Computed values

Formula	Symmetry	Case	Functional	Remark	Result
SrRuGa4	Pmma	-	r²SCAN	-	states at the Fermi level 0.45 per eV per atom
C15H16Cl4S2Sn	C2/c	-	HSE06	-	calculated band gap 2.54 eV
Na2YMnO4	C2/c	-	r²SCAN+U	-	energy above hull 70 meV/atom; density 4.28 g/cm³
Ba5Sr12Ca	Cmmm	-	r²SCAN	-	electrons per atom (filled shells, Ba 5p) 6.0; band centre from the Fermi level (filled shells, Ba 5p) -14.69 eV
La2Fe2S5	Cmc21	(010) surface, ending in FeS2 over S	r²SCAN	-	calculated gap at face 0.52 eV
RhV2S6	C2/m	-	r²SCAN+rVV10	-	layer spacing in the crystal 5.80 Å; shortest contact between layers 3.33 Å
Ba4Ce3O10	I4/mmm	-	r²SCAN	-	electrons per atom (filled shells, O 2p) 4.9; band centre from the valence band top (filled shells, O 2p) -1.44 eV
TaO2(100)/AlF3(01-12) interface	-	-	r²SCAN+rVV10 with HSE06 band edges	this method failed a lab check: a barrier's change between two metals on one substrate	electron barrier 3.99 eV; hole barrier 6.76 eV
C6H4BrCu2N5	Cc	-	r²SCAN+rVV10	-	bulk over shear modulus 1.90; longitudinal sound speed 4.50 km/s; transverse sound speed 2.50 km/s; mean sound speed 2.79 km/s; Debye temperature 371 K; minimum lattice thermal conductivity 1.1 W/(m K)
DyPdBi	F-43m	at 600 K	r²SCAN	-	median free path (heat carriers) 17 nm; median speed (heat carriers) 1.9 km/s; median lifetime (heat carriers) 6.4 ps
YbRu2Al10	Cmcm	-	r²SCAN	-	mean interband ε2 from 800 to 2500 nm 32
V3Se4	C2/m	-	r²SCAN	-	percent change of axes for 1 percent of volume (a) 0.32; percent change of axes for 1 percent of volume (b) 0.39; percent change of axes for 1 percent of volume (c) 0.34
C19H12CoN4O4	Cc	-	r²SCAN+rVV10	-	field gradient Vzz (Co) -6.80 ×10²¹ V/m²; field gradient's asymmetry (Co) 0.75; quadrupole coupling size (Co) 69.0 MHz; highest NQR line (Co) 13.9 MHz
CsCrVCl6	P312	-	r²SCAN+SOC	-	magnetic anisotropy constant -0.020 MJ/m³; spin magnetisation 0.26 T
C40H24N2Ni2O10	P-1	-	r²SCAN+rVV10	-	nearest neighbours (H–C) 1.08 Å; nearest neighbours (C–O) 1.22 Å; nearest neighbours (N–C) 1.34 Å; nearest neighbours (C–C) 1.38 Å; nearest neighbours (Ni–O) 2.00 Å
RuCo2NiGe2	P3m1	-	PET-OMat-S (machine-learned potential)	-	elastic constant C11 269.3 GPa; elastic constant C12 208.3 GPa; elastic constant C13 115.6 GPa; elastic constant C33 335.4 GPa; elastic constant C44 35.54 GPa
BaMg2Sb2(0001) on a Sb2Te3(0001) substrate, coincidence cell 2	-	-	r²SCAN+rVV10 with HSE06 band edges	-	valence offset (film less substrate) 0.386 eV; conduction offset (film less substrate) 1.34 eV
LaY3Mg2	P4/mmm	-	r²SCAN	-	field gradient Vzz (La) -5.53 ×10²¹ V/m²; field gradient's asymmetry (La) 0.00; quadrupole coupling size (La) 27.5 MHz; highest NQR line (La) 5.90 MHz; field gradient's asymmetry (Mg) 0.00
Au2BiAs	R-3m	-	r²SCAN	-	quadrupole coupling size (As) 12.1 MHz; highest NQR line (As) 6.05 MHz
Ca3Zn2Ga4	C2/m	-	r²SCAN	-	nearest neighbours (Zn–Ga) 2.53 Å; nearest neighbours (Ca–Ga) 3.10 Å
SrYSi4N7	P6_3mc	-	HSE06	-	calculated least direct gap 4.35 eV
Ba2Cu6As3	P-62m	-	r²SCAN	-	mean Bader charge (Ba) 1.35 e; mean Bader charge (Cu) 0.05 e; mean Bader charge (As) -1.01 e
Eu2O2Se	P-3m1	under uniaxial strain of -2% in the [11-20] direction	PBEsol+SOC	-	density of states within about 0.2 eV of the Fermi level 1.791 states/eV per atom; largest spin moment on one atom 6.059 μB; largest orbital moment on one atom, in size 0.951 μB
SrRh2Si2	Fddd	-	r²SCAN	-	calculated band gap 0.00 eV